Computed values

[r²SCAN] TiPd5Sb in P4/mmm, No. 123, 121Sb Mössbauer spectrum: isomer shift against InSb (Sb) = 1.01 mm/s, quadrupole coupling (Sb) = 0.58 mm/s, field gradient Vzz (Sb) = -1.32 ×10²¹ V/m², field gradient's asymmetry (Sb) = 0.00